Computed values

compound & symmetry & functional & remark & result \\
\hline
Se1 Zr7 & Fm$\bar{3}$m, cubic & r²SCAN & - & cell volume V (32 atoms) 701.1 Å³ \\
As3 Ga6 P2 Sb1 & Cm, monoclinic & SevenNet-l3i5 (machine-learned potential) & - & cell volume V (24 atoms) 565.4 Å³ \\
Al9 N7 O3 & R3m, rhombohedral & r²SCAN & - & cell volume (hexagonal axes) 582.5 Å³; number of atoms in the cell 57 \\
Hf2 P6 Sc3 Zr1 & C2/m, monoclinic & vdW-DF3-opt2 & - & unit-cell volume (24 atoms) 434.3 Å³; volume per atom 18.10 Å³ \\
Cd5 Cs2 Se8 Sn1 & Cc, monoclinic & r2SCAN+rVV10 & - & unit cell volume (128 atoms) 4093 Å³; volume per atom 31.98 Å³ \\
Ag1 Au3 S2 & R$\bar{3}$m, rhombohedral & vdW-DF3-opt2 & - & cell volume (hexagonal axes) 416.2 Å³; number of formula units Z 3; volume per atom 23.12 Å³ \\
h-MnScO$_3$ & - & HSE06 & - & cell volume V 327.3 Å³; number of atoms in the cell 30 \\
In3 Na5 O4 & Pmm2, orthorhombic & PBE & - & unit cell volume (Z = 1) 225.0 Å³ \\
Cd1 Mg3 O4 & P3m1, trigonal & PBE & - & conventional cell volume 106.6 Å³; number of formula units Z 1 \\
SrMgO4 & C2 & r2SCAN+D3(BJ)-ATM & - & unit cell volume (Z = 2) 145.6 Å³ \\
Cl6 Ge2 H4 N1 Tl1 & Pc, monoclinic & r2SCAN+rVV10 & - & unit cell volume (Z = 2) 583.2 Å³ \\
As1 Ga2 In4 P5 & P3m1, trigonal & r²SCAN & - & conventional cell volume 291.9 Å³; number of atoms in the cell 12 \\
Ga4 In1 & P4/nbm, tetragonal & MACE-MPA-0 (machine-learned potential) & doubtful: it relaxed to a cell whose proportions differ from the given one's by over 8% & unit cell volume 217.4 Å³; number of formula units Z 2 \\
Mg1 O1 Sc1 Y2 & P4/mmm, tetragonal & r²SCAN & - & unit cell volume 105.3 Å³; number of formula units Z 1 \\
Al1 Bi2 La1 O6 & P4/mmm, tetragonal & r²SCAN & - & unit cell volume 144.3 Å³; number of atoms in the cell 10; volume per atom 14.43 Å³ \\
Al2 O8 P1 Ta1 & P2, monoclinic & PBE & - & unit cell volume (Z = 1) 110.9 Å³ \\
orthorhombic SiS$_2$ & - & PBEsol+D3 & doubtful: it relaxed to a cell whose proportions differ from the given one's by over 8% & cell volume 273.5 Å³; number of formula units Z 4 \\
Hg8 Mg7 Re1 S8 Se8 & R3m, rhombohedral & r2SCAN+rVV10 & - & unit cell volume (hexagonal axes, 96 atoms) 2460 Å³ \\
LaZnRhGe2 & I-4m2 & PBEsol & - & unit cell volume (Z = 2) 184.4 Å³ \\
Nb1 O5 V1 & Cm, monoclinic & PET-OMat-S (machine-learned potential) & - & unit cell volume (Z = 2) 192.9 Å³; volume per atom 13.78 Å³ \\
Co1 Ni2 Si6 & Immm, orthorhombic & PBE & - & cell volume (18 atoms) 235.6 Å³; volume per atom 13.09 Å³ \\
Ag1 Al6 Cu2 Ni1 & P3m1, trigonal & PET-OMat-S (machine-learned potential) & - & unit-cell volume (Z = 1) 152.7 Å³ \\
F3 In1 & R$\bar{3}$c, rhombohedral & PBEsol & - & unit cell volume (hexagonal axes, 24 atoms) 366.5 Å³ \\
Ba2 La1 O6 Ta1 & R$\bar{3}$, rhombohedral & HSE06 & - & cell volume (hexagonal axes, 30 atoms) 483.0 Å³ \\
3C-SiC & F$\bar{4}$3m, cubic & OFR2 & - & conventional cell volume 83.44 Å³; number of atoms in the cell 8 \\
Cu1 Mg1 Si2 Sr1 Zn1 & C2/m, monoclinic & PBEsol & - & volume of the unit cell 445.3 Å³; number of formula units Z 4 \\
Al1 Ge1 Te1 & R$\bar{3}$m, rhombohedral & r²SCAN & - & cell volume V (hexagonal axes) 523.4 Å³; number of atoms in the cell 18 \\
TlIBr & I-4m2 & r2SCAN+rVV10 & - & unit-cell volume (Z = 2) 238.6 Å³ \\
ThCo2Ni3 & Cmmm & r²SCAN & - & cell volume (12 atoms) 167.2 Å³ \\
Al1 As3 Ga2 & Cm, monoclinic & PET-OMAD-S+D3(BJ) (machine-learned potential) & - & unit cell volume 530.1 Å³; number of atoms in the cell 24; volume per atom 22.09 Å³ \\
Ag2InAlO4 & P-3m1 & r²SCAN & - & unit cell volume (8 atoms) 102.6 Å³; volume per atom 12.82 Å³ \\
N2 Ti1 Y2 & C2, monoclinic & r²SCAN & - & unit-cell volume 1244 Å³; number of atoms in the cell 80 \\